DFT results

At the r2SCAN+rVV10 level, Cs2HgO2 (I4/mmm) (at 300 K) shows a phonon frequency below which 50% of the heat is carried for a grain size of 100 nm of 38 1/cm and a phonon frequency below which 90% of the heat is carried for a grain size of 100 nm of 93 1/cm.

At the AM05 level, Fe3PtPd4 (No. 47) (cell parameters taken from Fe3PtNi4) shows a magnetization M of 1.24 Bohr magnetons per atom.

According to r2SCAN+rVV10, Fm-3m Au(111) on Pnma CaH2(011) (remark: this method failed a lab check: work of separation) has an interface separation energy of 1.23 J/m^2.

At the r2SCAN level, Y3In5O12 (No. 230) shows a dNN(In–O) of 2.03 Å and a dNN(Y–O) of 2.43 Å.

At the MACE-MPA-0 (machine-learned potential) level, ZrTa2Ge2Si4 (No. 21) shows an atomic volume of 15.6 Å³ per atom.

According to r2SCAN, LaPt4GaAl2 (No. 166) has a calculated Eg of 0.00 eV.

At the r2SCAN shifted to the HSE06 gap level, Rb2LiFeH6 (No. 164) shows a no(589 nm) of 1.68 and a refractive index along the c axis at 589 nm of 1.72.

According to r2SCAN+rVV10 with HSE06 band edges, InP(110)/LaOF(100) has a barrier height for holes going from the film to the substrate of 2.83 eV and a barrier height for electrons going from the substrate to the film of -2.18 eV.

According to r2SCAN, ScNbRh6 (No. 187) has a ρλ along the worst axis of 10.3 ×10⁻¹⁶ Ω m².

According to PBEsol, W2V3MoCr2 (I4mm) has an atomic volume of 13.5 Å³ per atom.

According to r2SCAN with HSE06 band edges, an oxygen monovacancy in Lu6WO12 (No. 148) (Wyckoff position 18f (0.03, 0.22, 0.4)) (remark: further charges may be stable) has a number of unpaired electrons (q = +2) of 0.00 and a number of unpaired electrons (q = +1) of 1.

According to r2SCAN+rVV10 with HSE06 band edges, magnesium at the bismuth position in rhombohedral Bi2Se3 (at the chemical potential limit most favorable to the defect) has an E_form at the VBM (q = +1) of 1.09 eV.

At the r2SCAN level, Nb2VMo3 (No. 123) shows an incompressibility of 228 GPa.

According to r2SCAN+U, La3AgMn4O12 (P2) has a volume dependence of the magnetic moment, ∂ln m/∂ln V of 0.48 and a hydrostatic bulk modulus of 184 GPa.

According to HSE06, AcHfIrO6 (No. 149) has a magnitude of the largest Ir magnetic moment within atomic spheres of 0.91 μB and a magnitude of the largest O magnetic moment within atomic spheres of 0.18 μB.

According to PBEsol, MgInGa4S8 (No. 216) (-3% strain along the [111] axis, no transverse cell relaxation) has a lowest zone-center optical phonon frequency (negative if imaginary) of 63.40 1/cm.

At the r2SCAN+rVV10 level, NaCl(110) grown on AlGaN2(100) [wurtzite (11-20)] shows an interface separation energy of 0.721 J/m^2, a shortest nearest-neighbor distance across the interface of 2.25 Å and a dipole potential step across the interface of -1.83 eV.

At the r2SCAN level, Pb3S2Te (C2/m) (C2/m order) shows an E_f of -0.59 eV/atom.

According to HSE06, KTlI2 (No. 160) (cell parameters taken from RbTlI2) has a calculated minimum direct energy gap of 3.662 eV.

According to the Boltzmann equation for a metal (on r2SCAN's electron-phonon coupling, with PBEsol's spin-orbit correction), Hf3ZrBN3 (No. 221) has a r2SCAN electron mean free path at 300 K, including any spin-orbit correction of 6.0 nm, a phonon-limited electrical resistivity at 300 K (r2SCAN, including any spin-orbit correction) of 21.91 μΩ·cm, a ρ(300 K) for 8 nm × 8 nm wire (r2SCAN, SOC-corrected where applicable) of 33.2 μΩ·cm, an electron Drude lifetime τD at T = 300 K from r2SCAN, with spin–orbit correction if any of 7.2 fs, an electrical resistivity anisotropy ratio (max/min) of 1.00 and an electron-phonon resistivity at 300 K along the direction of highest conductivity of 21.91 μΩ·cm.

At the r2SCAN with spin–orbit coupling level, hole carriers in Cd2ZnSe3 (No. 44) shows a 900 K Seebeck coefficient when doped to 1e+18 carriers per cubic centimeter of 674 uV/K, a 900 K Seebeck coefficient when doped to 1e+19 carriers per cubic centimeter of 480 uV/K, a 900 K Seebeck coefficient when doped to 1e+20 carriers per cubic centimeter of 289 uV/K and a 900 K Seebeck coefficient when doped to 1e+21 carriers per cubic centimeter of 134 uV/K.

According to GAM, Ta2GaC MAX phase (No. 194) has a density of states N(E) averaged over approximately EF ± 0.2 eV of 0.352 states/eV per atom and an energy relative to the R3m phase of 4.82 meV atom⁻¹.

According to r2SCAN, the (111) surface of B2 ScMg (Pm-3m) (ending in Mg over Sc and, on the other side, ending in Sc over Mg) has an averaged surface energy E_surf of 1.35 J/m^2 and a mean tensile surface stress τ (in-plane average) of 0.3 N/m.

According to r2SCAN+rVV10, Zr2TiTe4 (No. 12) (remark: metallic, and in good metals electrons carry most of the heat) has a B/G of 1.65, a longitudinal acoustic velocity of 4.01 km/s, a transverse sound velocity of 2.32 km/s, a mean sound velocity vm of 2.58 km/s, a Debye temp. of 258 K and a minimum lattice contribution to the thermal conductivity of 0.54 W/m-K.

According to r2SCAN+rVV10, Ti3Al(0001) grown on ZnO2H2(010) has a shortest nearest-neighbor distance across the interface of 1.88 Å and a dipole potential step across the interface of 0.49 eV.

At the r2SCAN level, NaAgGaF6 (P42nm) shows an EFG Vzz (Ga) of -3.88 ×10²¹ V/m², a (Vxx − Vyy)/Vzz at the Ga site of 0.47, a magnitude of the Ga quadrupole coupling constant of 16.0 MHz and a highest Ga NQR frequency of 8.31 MHz.

According to r2SCAN, NaScV2O6 (Pmc21) (remark: the magnetic order is undecided) has a magnetization M of 0.20 Bohr magnetons per atom.

According to r2SCAN+U, Na2CrCl4 (P21/c) has a stiffness coefficient c11 of 40.2 GPa, a stiffness coefficient c12 of 20.3 GPa, a stiffness coefficient c13 of 16.4 GPa, a stiffness coefficient c22 of 41.3 GPa, a stiffness coefficient c23 of 22.1 GPa and a stiffness coefficient c33 of 48.1 GPa.

At the r2SCAN level, elpasolite Rb2NaGaF6 (300 K) shows a phonon frequency below which 50% of the heat is carried for a grain size of 100 nm of 54 1/cm and a phonon frequency below which 90% of the heat is carried for a grain size of 100 nm of 125 1/cm.

At the r2SCAN level, BeSiAs2 (No. 38) shows a polycrystalline shear modulus in the Voigt-Reuss-Hill approximation of 60.33 GPa, a modulus of elasticity (Hill average) of 144.9 GPa, a Poisson's ratio νH in the Hill approximation of 0.201, a polycrystalline longitudinal sound velocity of 6.286 km/s and a speed of sound (shear waves, polycrystal) of 3.847 km/s.

According to r2SCAN, Ca2FeN2 (No. 12) has an E_f of -0.90 eV/atom.

According to r2SCAN with HSE06 band edges, P on Zn's site in KZn4P3 (R-3m) (site 6c at 0 0 0.41) (remark: further charges may be stable) has an emission FWHM at 300 K for electron capture in charge state +3 of 0.34 eV.